{"formula": "RbCdAlF₆", "sg": "Imma", "xc": "r2SCAN", "volume of the conventional unit cell [Å³]": 535.3, "number of atoms in the cell": 36}
{"formula": "CdZnTe₂", "sg": "P-4m2", "xc": "PBE+D4", "volume of the conventional unit cell [Å³]": 127.0, "number of atoms in the cell": 4, "volume per atom [Å³]": 31.74}
{"formula": "BaLaSbO5", "sg": "P21/c", "xc": "r2SCAN", "volume of the conventional unit cell [Å³]": 489.3, "number of formula units Z": 4}
{"formula": "Ba₄VN₄", "sg": "P-1", "xc": "r2SCAN+rVV10", "volume of the conventional unit cell (Z = 2) [Å³]": 399.6}
{"formula": "Tl₂BiP₂S₇", "sg": "C2/c", "xc": "PBE", "volume of the conventional unit cell (96 atoms) [Å³]": 2719}
{"formula": "MgHg₃S₂Se₂", "sg": "R3m", "xc": "HSE06", "volume of the conventional unit cell (hexagonal axes) [Å³]": 516.4, "number of atoms in the cell": 24}
{"formula": "MoReS4", "sg": "P-6m2", "xc": "rev-vdW-DF2", "volume of the conventional unit cell (Z = 1) [Å³]": 105.9, "volume per atom [Å³]": 17.65}
{"formula": "HgO", "sg": "P6₃mc", "xc": "r2SCAN", "volume of the conventional unit cell [Å³]": 68.39, "number of formula units Z": 2}
{"formula": "TiAl₃", "sg": "Pmmm", "xc": "r2SCAN", "volume of the conventional unit cell [Å³]": 64.10, "number of formula units Z": 1, "volume per atom [Å³]": 16.02}
{"formula": "Rb₃TlF₆", "sg": "I4/mmm", "xc": "r2SCAN", "volume of the conventional unit cell (20 atoms) [Å³]": 453.0, "volume per atom [Å³]": 22.65}
{"formula": "HfZrSe₄", "sg": "P2/m", "xc": "HSE06+D3(BJ)", "volume of the conventional unit cell [Å³]": 145.7, "number of formula units Z": 1}
{"formula": "La₃Rh₈Sn", "sg": "R3m", "xc": "r2SCAN", "volume of the conventional unit cell (hexagonal axes, Z = 3) [Å³]": 659.5, "volume per atom [Å³]": 18.32}
{"formula": "V₃IrN", "sg": "Pm-3m", "xc": "r2SCAN", "volume of the conventional unit cell [Å³]": 59.25, "number of formula units Z": 1}
{"formula": "C₂H₃P", "sg": "Cmc2₁", "xc": "r2SCAN+rVV10", "volume of the conventional unit cell [Å³]": 309.0, "number of formula units Z": 4}
{"formula": "NiCo3", "sg": "P4/mmm", "xc": "MEAM (force field)", "volume of the conventional unit cell (8 atoms) [Å³]": 88.38}
{"formula": "CaAl₂HfO₆", "sg": "Imm2", "xc": "PET-OMat-S (machine-learned potential)", "volume of the conventional unit cell [Å³]": 203.8, "number of atoms in the cell": 20}
{"formula": "ScTiB₄", "sg": "P6/mmm", "xc": "OFR2", "volume of the conventional unit cell (6 atoms) [Å³]": 55.41}
{"formula": "Ta₅V", "sg": "Cmmm", "xc": "PBEsol", "volume of the conventional unit cell (12 atoms) [Å³]": 203.4}
{"formula": "Pb₂TeBr₂", "sg": "C2/m", "xc": "r2SCAN+rVV10", "volume of the conventional unit cell [Å³]": 348.1, "number of formula units Z": 2}
{"formula": "MnPd2PtO6", "sg": "Cmmm", "xc": "MACE-MPA-0 (machine-learned potential)", "volume of the conventional unit cell [Å³]": 234.1, "number of atoms in the cell": 20}
{"formula": "HfTi3O8", "sg": "Cmmm", "xc": "PET-OMat-S (machine-learned potential)", "volume of the conventional unit cell [Å³]": 268.6, "number of atoms in the cell": 24}
{"formula": "bcc Sb", "xc": "vdW-DF", "volume of the conventional unit cell (2 atoms) [Å³]": 59.73}
{"formula": "SrW₅Si₃", "sg": "Pmma", "xc": "r2SCAN", "volume of the conventional unit cell (72 atoms) [Å³]": 1282}
{"formula": "MgTi₄C₂S", "sg": "R-3m", "xc": "r2SCAN", "volume of the conventional unit cell (hexagonal axes) [Å³]": 669.6, "number of atoms in the cell": 48}